[r2SCAN] C11b TaNi2(1 0 3) surface, ISPIN = 1: surface formation energy = 2.9 J/m^2